Computed values

Q: What does r2SCAN+rVV10 give for Ti(10-11) deposited on MgO2H2(0001) (remark: this method failed a lab check: work of separation)?
A: The work of interfacial separation is 0.69 J m-2.

Task: estimate the r2SCAN+rVV10 result for SrLa2Bi9 (P4/mmm).
Answer: ħω_p 5.44 eV, square root of the mean-square Fermi velocity 8.06 ×10⁵ m/s, product of resistivity and mean free path 14.5 ×10⁻¹⁶ Ω m², lowest free-carrier plasma energy 4.72 eV, ω_p,max 5.76 eV and ρλ along the most favorable axis 13.2 ×10⁻¹⁶ Ω m²

Task: estimate the r2SCAN meta-GGA result for LiPb2MnO6 (R3).
Answer: Fermi-level DOS projected onto Pb 6s orbitals (per eV per Pb atom) 0.14, Fermi-level DOS projected onto Pb 6p orbitals (per eV per Pb atom) 0.016, Fermi-level DOS projected onto Mn 3d orbitals (per eV per Mn atom) 0.093 and Fermi-level DOS projected onto O 2p orbitals (per eV per O atom) 0.095

Task: estimate the r2SCAN+rVV10 with HSE06 band edges result for Fdd2 Au2O3(110) on P43212 SiO2(100).
Answer: band offset VBM(Au2O3) − VBM(SiO2) 1.04 eV and band offset CBM(Au2O3) − CBM(SiO2) -4.05 eV

Q: What does HSE06 hybrid DFT give for Ta2SiTe4 (P21/c)?
A: The calculated band-gap energy is 0.27 eV.

Q: What does r2SCAN meta-GGA give for Zn2Ge2P3Sb (C2) (remark: without LO-TO splitting)?
A: The top zone-centre optical mode is 371 cm-1.

Task: estimate the PBEsol with spin–orbit coupling result for Sc3Mg3PdPt2 (P-62m).
Answer: plasma frequency 2.8 eV, square root of the mean-square Fermi velocity 0.24 ×10⁶ m/s, total density of states at E_F (spin up + spin down) 0.97 per eV per atom, total e–ph coupling constant 0.76, transport electron-phonon coupling constant 0.87 and energy below which phonons contribute 50% of the transport coupling constant λ_tr 8.6 meV

Task: estimate the r2SCAN meta-GGA result for Ti2Mn (I4/mmm).
Answer: Re(ε) at 633 nm 9.5 and ε_2 at 633 nm 26

Q: What does r2SCAN meta-GGA give for Cd3In (Pm-3m) (remark: elastically unstable)?
A: The elastic modulus c11 is 86.2 GPa, the elastic modulus c12 is 31.5 GPa and the elastic modulus c44 is -4.3 GPa.

Task: estimate the r2SCAN meta-GGA result for Cd2OTe (I-42d) (+1.5% isotropic strain within the (100) plane).
Answer: lattice parameter c 11.54 Å, crystal density 6.347 g/cc, average nearest-neighbour interatomic distance 2.386 Å, minimum first-shell distance around Cd 2.231 Å, maximum distance from Cd to its first-shell neighbors 2.239 Å and relative change in the (100) interplanar spacing -2.460 %

Task: estimate the r2SCAN+rVV10 result for GaSiPS (P3m1) (at T = 600 K).
Answer: median mean free path Λ of thermal energy carriers 66 nm, median phonon group velocity (heat-carrying modes) 3.2 km/s and median τ of heat-carrying phonons 22 ps

Q: What does rVV10 give for WMoTe4 (Cmm2)?
A: The atomic volume is 27.1 Å³/atom.

Task: estimate the r2SCAN meta-GGA result for BaSrAlGa3O8 (P3).
Answer: conduction-band effective mass 0.38 m_e

Q: What does r2SCAN+rVV10 give for glassy (Y2O3)0.37(SiO2)0.37(TiO2)0.164(HfO2)0.096 (remark: a learned potential made the glass)?
A: The mean Z*_Hf is 4.77 e, the mean Z*_O is -2.18 e, the mean Z*_Si is 3.25 e, the mean Z*_Ti is 4.22 e and the mean Z*_Y is 3.80 e.

Task: estimate the r2SCAN+rVV10 result for Tc(10-11) deposited on BaCu4S3(010).
Answer: minimum interfacial distance 2.35 Å and interface dipole 2.36 eV

Q: What does r2SCAN meta-GGA give for Fe6Co (I4/mmm)?
A: The d ln μ/d ln V of the magnetic moment μ is 0.52.

Q: What does r2SCAN meta-GGA give for Ti2V2Ga (C2/m)?
A: The ħω_p is 2.03 eV, the square root of the mean-square Fermi velocity is 1.98 ×10⁵ m/s, the product of resistivity and mean free path is 25.4 ×10⁻¹⁶ Ω m², the lowest free-carrier plasma energy is 1.91 eV, the ω_p,max is 2.15 eV and the ρλ along the most favorable axis is 23.5 ×10⁻¹⁶ Ω m².

Q: What does r2SCAN meta-GGA give for CsLu2Cu3Se5 (Cmcm)?
A: The electron density-of-states effective mass is 0.78 m_e, the effective conduction band density of states (300 K) is 1.7e+19 per cm³, the ΔE to next CB is 0.00 eV, the hole mass is 0.98 m_e, the hole density-of-states effective mass is 1.1 m_e and the effective DOS N_v (T = 300 K) is 2.9e+19 per cm³.

Task: estimate the r2SCAN meta-GGA result for PdCuZn2 (P4/mmm).
Answer: unscreened free-carrier plasma energy ħω_p 8.19 eV, lowest of the three principal unscreened plasma energies 7.86 eV, position of the lowest plasmon resonance 10.48 eV, −ε_1/ε_2 at 633 nm 2.4, solar absorptance α_s (opaque) 22 % and visible light transmittance of a 10 nm film 54 %

Q: What does r2SCAN meta-GGA give for ZrWN2 (Pnma)?
A: The compression modulus is 302 GPa.

Q: What does r2SCAN meta-GGA give for Ca2LaScS4 (P2/m)?
A: The atomic volume is 22.3 Å³/atom.

Q: What does r2SCAN shifted to the HSE06 gap give for AgAsTeO6 (P-31c)?
A: The long-wavelength refractive index is 1.95, the high-frequency dielectric constant ε_∞ is 3.80, the index of refraction at 589 nm is 2.01, the static electronic birefringence is 0.059, the Δn(589 nm) is 0.066 and the threshold energy for direct absorption of 1 per micrometer is 2.77 eV.

Q: What does DFT-LDA give for AgNbSeS2 (Cmc21) (remark: doubtful: it includes the strain energy of another functional's geometry)?
A: The formation energy is -0.78 eV per atom.

Q: What does r2SCAN meta-GGA give for Y3MgAgAu2Ga2 (Amm2)?
A: The reflectance at a wavelength of 450 nm is 56 %, the reflectance at a wavelength of 550 nm is 54 %, the reflectance at a wavelength of 633 nm is 59 % and the reflectance at a wavelength of 650 nm is 60 %.